Q: What does HSE06 + SOC give for n-type carriers in Ag1 Se3 Te1 in #12?
A: The (S²σ/τ)_max at T = 300 K subject to abs(S) ≥ 100 μV/K is 4.4 ×10¹⁰ W/(m K² s).

Task: estimate the r²SCAN result for Ti3Ni3GeSi2 in P-62m.
Answer: small-sphere absorption in water over the 400–700 nm range 13 μm²/μm³ and small-sphere absorption in water over the 700–1350 nm range 4.4 μm²/μm³

Q: What does r2SCAN with HSE06 band edges give for interstitial O in columbite-type MgV2O6 in Pbcn (in the growth that favours it most) (remark: further charges may be stable)?
A: The defect formation energy with EF halfway between the VBM and CBM is 3.42 eV.

Task: estimate the r²SCAN result for As3 La10 Sn3 in #189.
Answer: Fermi-level density of states 0.77 per eV per atom

Task: estimate the r²SCAN result for Ge1 In1 Zr4 in #124.
Answer: Im ε_inter at ħω = 3 eV 11 and Im ε_inter at ħω = 5 eV 10

Q: What does GGA-PBEsol give for Pd2PtAu in P4/mmm (on the lattice of Pd2CoAu)?
A: The average DOS within approximately ±0.2 eV of the Fermi level is 1.423 states/eV per atom and the average Fermi velocity is 3.024 10⁵ m/s.

Q: What does PET-MAD-S 1.6 (machine-learned potential) give for Ag8In in I4/mmm?
A: The heat of formation is 0.0 eV/atom.

Q: What does HSE give for a random substitutional alloy of Mo(Se1−xTex)2 (x = 0.8835) in #194?
A: The theoretical band-gap energy (incl. SOC) is 1.22 eV, the theoretical Eg^dir is 1.44 eV and the theoretical bandgap bowing coefficient b is 0.01 eV.